Simulation summary

Within PET-MAD-S 1.6 (machine-learned potential), InGaSeTe in P42/mcm is found to have a cell volume of 456.6 Å³ and a number of formula units Z of 4. Within optPBE-vdW, Ti2MnAu9 in P4/mmm, no. 123 is found to have a cell volume (Z = 1) of 215.0 Å³. Within r²SCAN, Sc5GaP6 in P4/mmm, no. 123 is found to have a cell volume of 224.5 Å³ and a number of formula units Z of 1. Within r2SCAN+rVV10, YZrFeGe2 in C2/m is found to have a cell volume of 360.0 Å³ and a number of atoms in the cell of 20. BaCdAu2Ag in F222, no. 22 was studied in HSE, where its cell volume (Z = 4) equals 507.6 Å³. Nb2GaAl in P21/m, no. 11 was studied in r²SCAN, where its cell volume equals 133.1 Å³ and its number of atoms in the cell equals 8. Within rev-vdW-DF2, 2H-WS2 in P63/mmc is found to have a cell volume of 107.9 Å³, a number of formula units Z of 2 and a volume per atom of 17.99 Å³. Within r2SCAN+rVV10, HfRu2Te6 in Pbca is found to have a cell volume (Z = 4) of 874.8 Å³ and a volume per atom of 24.30 Å³.